- CaMg14CrO16 [Pmmm]: r2SCAN+U and HSE06 electronic permittivity 3.16, ionic permittivity 8.12, refractive index 1.78, birefringence 0.018, reflectance below the gap 0.078, electronic polarisability 31.1 Å³ per formula unit
- SnNiTe [Pca2$_1$, no. 29]: r2SCAN meta-GGA mean Bader charge (Ni) -0.22 e, mean Bader charge (Sn) 0.50 e, mean Bader charge (Te) -0.28 e
- ErRuSi [Pnma]: r2SCAN meta-GGA states at the Fermi level 0.73 per eV per atom
- ZnAl$_2$O$_4$(111)/La$_4$Ti$_3$O$_{12}$(0001) interface: r2SCAN+rVV10 shortest distance across 1.81 Å
- CsCl-type AlOs (110) surface, 10.6 Å thick layer: DFT-LDA work function 5.18 eV
- C$_7$H$_7$Cl$_2$CuN$_7$ [P-1, no. 2], P = 3 GPa: PBEsol+SOC magnetic moment 0.04 μB/atom
- CoAuSe2 [P21/m]: r2SCAN meta-GGA resistivity times mean free path along worst axis 827 ×10⁻¹⁶ Ω m²
- AuNiY$_2$ [P2$_1$/m, no. 11]: r2SCAN meta-GGA field gradient Vzz (Ni) -2.34 ×10²¹ V/m², field gradient's asymmetry (Ni) 0.63, quadrupole coupling size (Ni) 9.16 MHz, highest NQR line (Ni) 4.87 MHz
- RhAgS$_2$ [R-3m, no. 166]: r2SCAN meta-GGA nearest neighbours (Ag–S) 2.37 Å, nearest neighbours (Rh–S) 2.37 Å
- Pt$_6$CaB$_2$ (10-11) surface [P6/mmm, no. 191], 3.6 Å thick layer: HSE06 hybrid DFT theoretical band gap 0.00 eV
- Hf$_5$Al$_3$N(10-10)/δ-NbN(100) interface: r2SCAN+rVV10 work of separation 2.55 J/m², shortest distance across 2.04 Å, contact potential 1.48 eV
- ZnTiO$_3$(10-14)/CuGaS$_2$(110) interface: r2SCAN+rVV10 work of separation 0.946 J/m², shortest distance across 1.88 Å, interface dipole -0.452 eV
- Os$_2$Hg$_2$O$_7$ [Fd-3m, no. 227]: r2SCAN meta-GGA largest spin moment within a sphere 1.00 μB, best other order less best altermagnet -16 meV per magnetic atom
- C$_{10}$H$_8$N$_2$O [P-1, no. 2]: r2SCAN+rVV10 hole mass (at 12° from the normal to the bc plane) 3.8 m_e, hole mass (at 15° from b) 8.2 m_e, hole mass (at 14° from the normal to the ab plane) 18 m_e
- Zn$_2$AsPO$_7$ [Cm, no. 8]: r2SCAN meta-GGA (remark: has imaginary modes; without LO-TO splitting) highest zone-center phonon 1132 cm-1
- In$_2$AuCuS$_4$ [Fmm2, no. 42], substitutional tin impurity at the indium site, defect formation energy minimized over growth conditions: r2SCAN with HSE06 band edges formation energy with Fermi level in mid gap 0.40 eV
- MgCo3Ru3P4 [P-6m2]: r2SCAN meta-GGA plasma frequency 2.29 eV, rms Fermi velocity 2.00 ×10⁵ m/s, resistivity times mean free path 21.0 ×10⁻¹⁶ Ω m², lowest plasma frequency 2.23 eV, highest plasma frequency 2.32 eV, resistivity times mean free path along best axis 20.6 ×10⁻¹⁶ Ω m²
- GaRhFeHf [F-43m, no. 216]: r2SCAN meta-GGA log moment slope with log volume 6.01, hydrostatic bulk modulus 173 GPa
- CuRh$_2$Sb [I4/mmm, no. 139]: r2SCAN meta-GGA field gradient Vzz (Sb) -5.93 ×10²¹ V/m², field gradient's asymmetry (Sb) 0.00, quadrupole coupling size (Sb) 77.9 MHz, highest NQR line (Sb) 23.4 MHz
- Pd$_2$LaAs$_2$ [I4/mmm, no. 139]: SCAN formation energy -1.01 eV/atom
- Ag$_3$Mg [P6$_3$/mmc, no. 194]: r2SCAN meta-GGA unscreened plasma energy of free electrons 8.08 eV, least unscreened plasma energy over polarisations 7.70 eV, lowest plasmon 3.44 eV, width of clear window above plasmon 0.00 eV, plasmonic quality −ε1/ε2 at 633 nm 5.1, sunlight absorbed by an opaque piece 11 %
- Ga3O3(PO4) [R3m], at 300 K: r2SCAN meta-GGA median free path (heat carriers) 34 nm, median speed (heat carriers) 3.4 km/s, median lifetime (heat carriers) 10 ps
- SiO2 [C2/m], (110) surface: r2SCAN meta-GGA (remark: perhaps lowered by a distortion) surface energy 0.97 J/m2 [expt.: SiO2 (amorphous): mean surface energy 0.259 J/m² (296 K, surface in air, HF solution calorimetry)]
- Cs2PbCl6 [Fm-3m]: r2SCAN+rVV10 shifted to the HSE06 gap refractive index at long wavelengths 1.85, electronic permittivity 3.41, refractive index at 589 nm 1.93, onset of direct absorption at 1 per μm 2.74 eV, theoretical onset above band gap 0.31 eV, onset of direct absorption at 10 per μm 3.39 eV